formula, space group, method, "cell volume V (hexagonal axes, Z = 3) [Å³]", volume per atom [Å³]
rhombohedral GaSrB2O6, "R-3, rhombohedral", LDA, 328.8, 10.96